Computed values

We ran GGA-PBEsol on stannite Cu₂HgGeTe₄ and found that its lowest Γ-point phonon frequency excluding acoustic modes (imaginary reported as negative) is 35.02 cm-1, its average linear thermal expansion coefficient at 300 K is 7.796 ×10⁻⁶ K⁻¹, its average Grüneisen parameter at 300 K is 0.895, its heat capacity at constant pressure (300 K) is 194.08 J/(mol K) and its S at 298.15 K is 348.24 J/(mol K). We ran r²SCAN on La3Pt4Zn4 [Immm] and found that its heat capacity at constant volume (50 K) is 141 J/(mol K), its heat capacity at constant volume (100 K) is 223 J/(mol K), its heat capacity at constant volume (200 K) is 260 J/(mol K), its heat capacity at constant volume (298 K) is 267 J/(mol K), its heat capacity at constant volume (600 K) is 273 J/(mol K) and its heat capacity at constant volume (1000 K) is 274 J/(mol K). We ran r²SCAN on CaAs₂O₆ [P6₃/mcm, hexagonal] and found that its heat capacity at constant volume (50 K) is 14.4 J/(mol K), its heat capacity at constant volume (100 K) is 49.5 J/(mol K), its heat capacity at constant volume (200 K) is 112.5 J/(mol K), its heat capacity at constant volume (298 K) is 153.9 J/(mol K), its heat capacity at constant volume (600 K) is 201.6 J/(mol K) and its heat capacity at constant volume (1000 K) is 216.0 J/(mol K). We ran r²SCAN+U+rVV10 on Mn₅CrO₁₂ [C2/m, monoclinic] and found that its heat capacity at constant volume (50 K) is 23 J/(mol K), its heat capacity at constant volume (100 K) is 77 J/(mol K), its heat capacity at constant volume (200 K) is 214 J/(mol K), its heat capacity at constant volume (298 K) is 308 J/(mol K), its heat capacity at constant volume (600 K) is 405 J/(mol K) and its heat capacity at constant volume (1000 K) is 432 J/(mol K). We ran r²SCAN on Zr₃Ta₂Ge₃ [P6₃/mcm, hexagonal] and found that its energy above the ground-state hull is 33 meV per atom, its cohesion energy is 6.32 eV/atom, its electronic DOS g(EF) is 0.54 per eV per atom, its γ_band is 10.16 mJ/(mol K²), its crystal density is 9.59 g/cc and its heat of formation with spin-orbit effects included is -0.744 eV/atom. We ran r²SCAN on Zr₈Co₃Au [C222, orthorhombic] and found that its energy above the ground-state hull is 74 meV per atom, its cohesion energy is 5.47 eV/atom, its electronic DOS g(EF) is 1.13 per eV per atom, its γ_band is 32.0 mJ/(mol K²), its crystal density is 7.95 g/cc and its heat of formation with spin-orbit effects included is -0.223 eV/atom. We ran r²SCAN on PrNiC₂ [Amm2, orthorhombic] and found that its energy above the ground-state hull is 0.0 meV per atom, its electronic DOS g(EF) is 0.41 per eV per atom, its γ_band is 3.88 mJ/(mol K²) and its crystal density is 6.87 g/cc. When La₂PdPt₄As₃ [P4̄m2, tetragonal] is calculated with r²SCAN, the energy above the ground-state hull is 115 meV per atom, the cohesion energy is 5.27 eV/atom, the electronic DOS g(EF) is 0.50 per eV per atom, the γ_band is 11.7 mJ/(mol K²), the crystal density is 11.7 g/cc and the heat of formation with spin-orbit effects included is -0.919 eV/atom. We ran r²SCAN on ordered CuSn₀.₅Si₀.₅As₂ [I4̄, tetragonal] and found that its energy above the ground-state hull is 46 meV per atom, its cohesion energy is 3.44 eV/atom, its electronic DOS g(EF) is 0.50 per eV per atom, its γ_band is 4.72 mJ/(mol K²), its crystal density is 5.41 g/cc and its heat of formation with spin-orbit effects included is -0.039 eV/atom. When Ti₆MnIr₅ [Cmmm, orthorhombic] is calculated with r²SCAN, the energy above the ground-state hull is 43 meV per atom, the cohesion energy is 6.40 eV/atom, the electronic DOS g(EF) is 0.73 per eV per atom, the γ_band is 20.5 mJ/(mol K²), the crystal density is 12.36 g/cc and the heat of formation with spin-orbit effects included is -0.819 eV/atom. When Ba₃Ag₂Au₄ [C2/m, monoclinic] is calculated with r²SCAN, the energy above the ground-state hull is 1 meV per atom, the cohesion energy is 3.50 eV/atom, the electronic DOS g(EF) is 0.31 per eV per atom, the γ_band is 6.57 mJ/(mol K²), the crystal density is 9.09 g/cc and the heat of formation with spin-orbit effects included is -0.649 eV/atom. When Zr3PdPt2In3 [P-62m] is calculated with r²SCAN, the energy above the ground-state hull is 0.0 meV per atom, the cohesion energy is 5.28 eV/atom, the electronic DOS g(EF) is 0.28 per eV per atom, the γ_band is 5.94 mJ/(mol K²), the crystal density is 10.57 g/cc and the heat of formation with spin-orbit effects included is -0.861 eV/atom. When Ba5PdAg [P21/m] is calculated with r²SCAN, the energy above the ground-state hull is 36 meV per atom, the cohesion energy is 2.69 eV/atom, the electronic DOS g(EF) is 0.61 per eV per atom, the γ_band is 10.15 mJ/(mol K²) and the crystal density is 4.41 g/cc. When La₆Sn₃O₂ [I4/mmm, tetragonal] is calculated with r²SCAN+rVV10, harmonic, at constant volume, the molar heat capacity at constant volume at 298 K (harmonic, r²SCAN) is 262 J/(mol K). We ran r²SCAN on FeCo₅ [P1̄, triclinic] and found that its energy above the ground-state hull is 17 meV per atom, its cohesion energy is 4.77 eV/atom, its electronic DOS g(EF) is 0.81 per eV per atom, its γ_band is 11.46 mJ/(mol K²) and its crystal density is 8.73 g/cc. When Ru₂IrO₆ [P3̄m1, trigonal] is calculated with PBEsol+DMFT, the electronic specific heat coefficient is 9.837 mJ/(mol K²). We ran PBEsol+DMFT on Ti₂PdNi₃Al₂ [P3m1, trigonal] and found that its electronic specific heat coefficient is 17.656 mJ/(mol K²). When Sc6GeAs2Se3 [C2/m] is calculated with r²SCAN, the energy above the ground-state hull is 2 meV per atom, the cohesion energy is 5.11 eV/atom, the electronic DOS g(EF) is 0.32 per eV per atom, the γ_band is 9.1 mJ/(mol K²) and the crystal density is 4.89 g/cc. We ran PBEsol+DMFT on MnCo₅P [P4/mmm, tetragonal] and found that its electronic specific heat coefficient is 49.847 mJ/(mol K²). We ran r²SCAN on Ni₁₃In₉ [C2/m, monoclinic] and found that its energy above the ground-state hull is 56 meV per atom, its cohesion energy is 3.86 eV/atom, its electronic DOS g(EF) is 0.52 per eV per atom, its γ_band is 26.8 mJ/(mol K²) and its crystal density is 9.35 g/cc. We ran PBEsol+DMFT on Nb₂VBi [P4/mmm, tetragonal] and found that its electronic specific heat coefficient is 8.488 mJ/(mol K²). When CoGaSn [Pnma, orthorhombic] is calculated with PBEsol+DMFT at 600 K with a fixed double counting, the magnetic-ion contribution to the states at the poorer edge of the DMFT gap (0 if there is no gap or a wide band sets it) is 0.00 % and the electronic heat capacity coefficient by DMFT is 6.72 mJ/(mol K²). When Zr6GaAl [P-6m2] is calculated with r²SCAN, the energy above the ground-state hull is 40 meV per atom, the cohesion energy is 5.39 eV/atom, the electronic DOS g(EF) is 0.63 per eV per atom, the γ_band is 11.84 mJ/(mol K²) and the crystal density is 6.40 g/cc. We ran r²SCAN on Sr₃TaO₆ [C2/m, monoclinic] and found that its energy above the ground-state hull is 104 meV per atom, its cohesion energy is 6.01 eV/atom, its electronic DOS g(EF) is 0.41 per eV per atom, its γ_band is 9.6 mJ/(mol K²), its crystal density is 5.79 g/cc and its heat of formation with spin-orbit effects included is -2.968 eV/atom. When In₂O₃-HfO₂ glass (molar ratio 83.5:16.5) is calculated with r²SCAN+rVV10 (remark: a learned potential made the glass), the vibrational entropy at 300 K is 2.71 k_B per atom and the ZPE is 60.0 meV per atom. When Co₃PtNi₂ [P3m1, trigonal] is calculated with PBEsol+DMFT, the electronic specific heat coefficient is 112.14 mJ/(mol K²). When ScIrPdIn [F4̄3m, cubic] is calculated with r²SCAN, the energy above the ground-state hull is 51 meV per atom, the cohesion energy is 5.21 eV/atom, the electronic DOS g(EF) is 0.47 per eV per atom, the γ_band is 4.48 mJ/(mol K²), the crystal density is 11.2 g/cc and the heat of formation with spin-orbit effects included is -0.782 eV/atom. We ran r²SCAN on TaV₂N [C2/m, monoclinic] and found that its energy above the ground-state hull is 13 meV per atom, its cohesion energy is 6.36 eV/atom, its electronic DOS g(EF) is 0.51 per eV per atom, its γ_band is 4.80 mJ/(mol K²), its crystal density is 9.99 g/cc and its heat of formation with spin-orbit effects included is -0.840 eV/atom. When D022 WNi₃ is calculated with r²SCAN, the energy above the ground-state hull is 28 meV per atom, the cohesion energy is 5.52 eV/atom, the electronic DOS g(EF) is 0.68 per eV per atom, the γ_band is 6.40 mJ/(mol K²), the crystal density is 12.9 g/cc and the heat of formation with spin-orbit effects included is -0.035 eV/atom. When Y₄InC₂S [P6̄m2, hexagonal] is calculated with r²SCAN, the energy above the ground-state hull is 65 meV per atom, the cohesion energy is 5.65 eV/atom, the electronic DOS g(EF) is 0.36 per eV per atom, the γ_band is 6.88 mJ/(mol K²) and the crystal density is 5.15 g/cc. When ordered Rb₀.₅K₀.₅Hg₀.₅Zn₀.₅As [P3m1, trigonal] is calculated with r²SCAN+rVV10, the energy above the ground-state hull is 39 meV per atom, the cohesion energy is 2.20 eV/atom, the electronic DOS g(EF) is 0.02 per eV per atom, the γ_band is 0.15 mJ/(mol K²), the crystal density is 5.20 g/cc and the heat of formation with spin-orbit effects included is -0.496 eV/atom. When ZrCrGe₂ [Pbam, orthorhombic] is calculated with r²SCAN, the energy above the ground-state hull is 0.0 meV per atom, the cohesion energy is 4.72 eV/atom, the electronic DOS g(EF) is 0.55 per eV per atom, the γ_band is 5.20 mJ/(mol K²) and the crystal density is 7.22 g/cc.